Within r²SCAN, the point defect Vac_O^0 (3-fold site) in Bi2CuFeO6 (No. 146) (calculated in a cell of 40 atoms) (remark: not the ground state; doubtful) is found to have a maximum displacement of a host atom from its unrelaxed position of 0.556 Å.